Calculated properties

DFT (r2SCAN) run on BaPtGe2 (Cmcm) finished: real relative permittivity (n² − k²) at 633 nm = 2.5, dielectric loss factor ε″ at 633 nm wavelength = 12
DFT (r2SCAN) run on Ag3Zn2 (Fdd2) finished: real relative permittivity (n² − k²) at 633 nm = -16, dielectric loss factor ε″ at 633 nm wavelength = 21
DFT (r2SCAN) run on CaP (P-6m2) finished: static relative permittivity = 12.4
BLYP run on LaAgSb₂ (P4/nmm) finished: V/N = 29.0 Å^3/atom
hybrid DFT (HSE06) run on Ca₄Cd₂AsPSb₂ (Cm) finished: strong-absorption onset (α = 10 μm⁻¹) = 2.154 eV, optical reflectance for 589 nm light = 34.31 %, refractive index n (λ = 589 nm) = 3.777, imaginary refractive index (589 nm) = 0.421, refractive index n (λ = 193 nm) = 1.179, imaginary refractive index (193 nm) = 1.883
r2SCAN with hybrid band edges run on amorphous LaO₀.₉₁N₀.₃₉ on GaN (remark: a learned potential made the glass) finished: valence band offset (hole barrier) = -0.686 eV
hybrid DFT (HSE06) run on ReFePd (P3m1) (remark: not the ground state; doubtful) finished: V/N = 13.2 Å^3/atom
hybrid DFT (HSE06) run on Sr₂CaSbBr₃ (P4/mmm), neutral calcium vacancy defect, 28-atom supercell, referenced to the pure elements (remark: doubtful: it includes the strain energy of another functional's geometry) finished: ΔEf = 4.64 eV
DFT (r2SCAN) run on Rb₃(B₁₂H₁₂)Cl (R-3m) finished: C11 = 32.1 GPa, C12 = 11.6 GPa, C13 = 10.8 GPa, C33 = 28.4 GPa, C44 = 14.7 GPa, C14 = 0.7 GPa
hybrid DFT (HSE06) run on wurtzite AlN (P63mc), vacancy of Al next to interstitial H (remark: v_Al can rearrange into a lower defect) finished: binding energy for Fermi level at the valence band maximum (energy released on pairing) = 1.53 eV, binding energy for Fermi level in the middle of the gap (energy released on pairing) = 4.55 eV, binding energy for Fermi level at the conduction band minimum (energy released on pairing) = -0.13 eV, binding energy for neutral defects (energy released on pairing) = 5.58 eV
r2SCAN+rVV10 run on KCaBeCl₅ (C2/c) finished: electron mass parallel to the b-axis = 0.60 mₑ, effective mass of electrons along the ab-plane normal = 0.65 mₑ, electron effective mass along the a axis = 0.76 mₑ
r2SCAN shifted to the HSE06 gap run on AgMnSnS₄ (Imma) finished: computed energy difference ΔE (absorption onset minus band gap) = 0.14 eV, absorption coefficient at 589 nm from direct transitions = 22 per μm, theoretical maximum power conversion efficiency of a 0.5 μm thick solar cell from direct absorption = 21.1 %
r2SCAN+rVV10 run on amorphous Nb68Ti14W11Si7 oxide (remark: a learned potential made the glass; the cells have voids) finished: harmonic heat capacity at 100 K = 0.198 kJ/(kg K), harmonic heat capacity at 150 K = 0.297 kJ/(kg K), harmonic heat capacity at 200 K = 0.373 kJ/(kg K), harmonic heat capacity at 250 K = 0.432 kJ/(kg K), harmonic heat capacity at room temperature = 0.476 kJ/(kg K), harmonic heat capacity at 400 K = 0.536 kJ/(kg K)
DFT (r2SCAN) run on Ba2In3Ga (Cm) finished: average Bader volume per Ba atom = 29.7 Å^3, average Bader volume per In atom = 32.6 Å^3, average Bader volume per Ga atom = 28.6 Å^3
r2SCAN+rVV10 run on RbNa₂Tl₃I₆ (C2/m) finished: energy above the ground-state hull = 30 meV/atom, cohesive energy (E_coh) = 2.68 eV/atom, ρ = 5.19 g/cm3, SOC-corrected formation energy = -1.058 eV/atom
r2SCAN+D3(BJ) run on SiBr₂Cl (C2/m) finished: lowest zone-center optical phonon frequency (negative if imaginary) = 22.47 cm⁻¹
DFT (r2SCAN) run on Cu2AuGa (P4/mmm) finished: R(450 nm) = 56 %, R(550 nm) = 68 %, R(633 nm) = 70 %, R(650 nm) = 70 %
r2SCAN+rVV10 run on Sb₂Se (Cmm2) finished: interband ε2 at 0.5 eV = 92, interband ε2 at 0.75 eV = 56, interband ε2 at 1 eV = 37, interband ε2 at 1.25 eV = 26, interband ε2 at 1.5 eV = 22, interband ε2 at 2 eV = 26
DFT (r2SCAN) run on Ho₂Pt₅Si₂ (P4/mmm) (remark: 4f moments left out) finished: net magnetization = 0.00 μB/atom
r2SCAN+rVV10 run on CsCl-type NpTe finished: L* = 64, CIELAB red-green coordinate a* = 0.00, color parameter b* = -1, chroma (C*ab) = 1
DFT (r2SCAN) run on Y4ZnSe3 (I4/mmm) finished: yttrium 4d occupation number per atom = 2.3, occupied Y 4d band center relative to the Fermi level = -2.64 eV, zinc 3d occupation number per atom = 9.9, occupied Zn 3d band center relative to the Fermi level = -6.97 eV, selenium 4p occupation number per atom = 4.6, occupied Se 4p band center relative to the Fermi level = -4.68 eV
r2SCAN+rVV10 run on NaBiTe₂ (R-3m) finished: ΔHf = -0.64 eV/atom
Boltzmann equation in r2SCAN run on löllingite (FeAs₂), temperature: 300 finished: lattice thermal conductivity (κxx + κyy + κzz)/3 at room temperature in r2SCAN = 38.07 W m-1 K-1, lowest principal lattice thermal conductivity at room temperature from the phonon Boltzmann equation with r2SCAN force constants = 35.11 W m-1 K-1, r2SCAN Boltzmann-transport lattice thermal conductivity anisotropy (highest/lowest direction) at room temperature = 1.18, mean relative phonon linewidth at room temperature (BTE, r2SCAN) = 0.29 %, fraction of the phonon thermal conductivity carried by interband tunneling at room temperature (r2SCAN BTE) = 0.23 %
r2SCAN with independent particles and HSE06's gap, where absorption reaches 1 per μm run on orthorhombic ZnSiN2 (Pna21), on the r2SCAN structure (remark: by direct transitions alone, 0.39 eV above the indirect gap) finished: computed optical bandgap (Eg^opt) = 5.25 eV
r2SCAN+rVV10 run on NaTlCl2 (R-3m) finished: average Bader volume per Na atom = 9.3 Å^3, average Bader volume per Tl atom = 30.4 Å^3, average Bader volume per Cl atom = 32.9 Å^3
r2SCAN+rVV10 run on TlPbIn2Br6 (R3) finished: ΔHf = -0.83 eV/atom
r2SCAN with HSE06 band edges run on Ca₁₁Al₁₄O₃₂ (C2), fluorine at the oxygen position, 4c site (0.22, 0.3, 0.63), most favorable growth conditions for this defect finished: formation energy with the Fermi level at midgap = -1.14 eV
DFT (r2SCAN) run on La₅Fe₂Nb₂Si₂N₇(001) surface (I4/mmm) finished: surface energy per unit area = 0.93 J/m2
r2SCAN+rVV10 run on CsLa₂CuS₄ (Cmcm) finished: energy above the ground-state hull = 0.0 meV/atom, cohesive energy (E_coh) = 5.18 eV/atom, ρ = 4.65 g/cm3
hybrid DFT (HSE06) run on Cr(OH)₃ (R-3) finished: maximum absolute local magnetic moment on Cr (atomic-sphere integration) = 2.50 Bohr magnetons
DFT (r2SCAN) run on Zr₃Co₈Ga (R3m) finished: incompressibility = 162 GPa
DFT (r2SCAN) run on Cu₃AsS₄ (Pmn2₁) (remark: without LO-TO splitting) finished: ω_max(Γ) = 348 cm⁻¹